Computed values

| formula | space group | theory | remark | result |
|---|---|---|---|---|
| tetragonal Sn4CdS3Se2 | I4mm | HSE06 | - | volume of the conventional unit cell (20 atoms) 512.8 Å³ |
| monoclinic SnPd2SbBi2 | Cm | PET-MAD-S 1.6 (machine-learned potential) | doubtful: it relaxed to a cell whose proportions differ from the given one's by over 8% | unit-cell volume (12 atoms) 308.0 Å³ |